With DFT-PBE, we obtain for Zn2SSe [P-4m2] a unit cell volume (4 atoms) of 87.37 Å³ and a volume per atom of 21.84 Å³.
Calculations on Na2TaNbS6 [R3] with DFT-PBE yield a unit-cell volume (hexagonal axes) of 655.7 Å³ and a number of atoms in the cell of 30.
With PET-OMat-S (machine-learned potential), we obtain for LaAu2In2 [I4/mmm] a unit-cell volume (10 atoms) of 245.9 Å³.
With DFT-PBEsol, we obtain for SnGe [Pmna] a unit cell volume (8 atoms) of 227.4 Å³.
With DFT-HSE06, we obtain for L12 TiPd3 a cell volume V (4 atoms) of 58.67 Å³.
Calculations on CsAuH3 [I4/mmm] with DFT-PBEsol yield a cell volume V of 347.3 Å³ and a number of atoms in the cell of 20.
Calculations on K2MgZnF6 [Fm-3m] with r2SCAN+rVV10 yield a volume of the conventional unit cell (40 atoms) of 509.2 Å³.
Calculations on AgSnGaF6 [P3] with DFT-r2SCAN yield a volume of the conventional unit cell of 123.3 Å³ and a number of atoms in the cell of 9.
Calculations on MgZn4O5 [R3m] with DFT-PBEsol yield a unit cell volume (hexagonal axes) of 355.5 Å³ and a number of atoms in the cell of 30.
Calculations on Sr2Cu2ZnO2S2 [I4/mmm] with OFR2 yield a unit cell volume of 278.2 Å³, a number of atoms in the cell of 18 and a volume per atom of 15.45 Å³.
Calculations on Fe5Pt2PdNi2 [P4/mmm] with MACE-MPA-0 (machine-learned potential) yield a cell volume V (10 atoms) of 131.5 Å³ and a volume per atom of 13.15 Å³.
With DFT-HSE06, we obtain for ZrNiAuSi2 [I-4m2] a volume of the conventional unit cell (10 atoms) of 152.0 Å³.
Calculations on CaPd2Au4 [I4/mmm] with r2SCAN+SOC yield a unit cell volume of 257.6 Å³ and a number of atoms in the cell of 14.
Calculations on K2Mn2Si3O9 [Pc] with r2SCAN+U yield a unit-cell volume (32 atoms) of 451.8 Å³.
Calculations on Nb5Ni [Cmmm] with DFT-PBEsol yield a conventional cell volume of 196.1 Å³, a number of atoms in the cell of 12 and a volume per atom of 16.35 Å³.
With revPBE+D3, we obtain for SrMgF4 [P2_1] a unit cell volume (Z = 12) of 990.7 Å³ and a volume per atom of 13.76 Å³.
With DFT-PBEsol, we obtain for LaAgMgAl4 [P4/mmm] a unit cell volume (7 atoms) of 145.8 Å³ and a volume per atom of 20.83 Å³.
With PBE+D3, we obtain for MgZn5S6 [P3m1] a unit cell volume of 241.5 Å³ and a number of formula units Z of 1.
Calculations on La4Ag2O [I4/mmm] with DFT-HSE06 yield a volume of the unit cell (Z = 2) of 387.8 Å³.
Calculations on SrRh2O6 [P-31m] with DFT (LDA) (remark: doubtful) yield a unit cell volume of 116.5 Å³ and a number of formula units Z of 1.
With DFT-PBE, we obtain for Sc2PtLi [Fm-3m] a unit cell volume (Z = 4) of 288.7 Å³.
Calculations on Mn3Pd5 [Cmmm] with DFT-r2SCAN yield a unit cell volume (16 atoms) of 237.9 Å³.
Calculations on Ba2ZnO2Cl2 [C2/m] with DFT-HSE06 yield a unit cell volume (14 atoms) of 329.2 Å³ and a volume per atom of 23.51 Å³.
With PET-OMat-S (machine-learned potential), we obtain for Ag3TaTe4 [P-43m] a unit cell volume of 274.6 Å³ and a number of formula units Z of 1.
With MS0, we obtain for Ni3AuSn2 [P-3m1] a volume of the unit cell (Z = 1) of 86.41 Å³.
Calculations on Ag3Cd [P6_3/mmc] with PET-OMat-S (machine-learned potential) yield a unit cell volume of 148.5 Å³ and a number of formula units Z of 2.
With DFT-r2SCAN, we obtain for LaPtGe [I4_1md] a volume of the unit cell (Z = 4) of 276.4 Å³.
Calculations on Sr6N2BiSb [Fm-3m] with SCAN yield a conventional cell volume (Z = 4) of 1129 Å³.
With r2SCAN+rVV10, we obtain for NbPSe [R-3m] a volume of the unit cell (hexagonal axes) of 363.6 Å³, a number of atoms in the cell of 18 and a volume per atom of 20.20 Å³.
Calculations on Hf2TiRh [P4/mmm] with DFT-PBEsol yield a conventional cell volume (4 atoms) of 71.35 Å³.
Calculations on Ba2CaMgPt4Ga4 [C2/m] with DFT-PBEsol yield a unit-cell volume of 525.8 Å³, a number of atoms in the cell of 24 and a volume per atom of 21.91 Å³.
With DFT-HSE06, we obtain for MoAl3Cu2 [Imm2] a unit cell volume of 167.2 Å³ and a number of atoms in the cell of 12.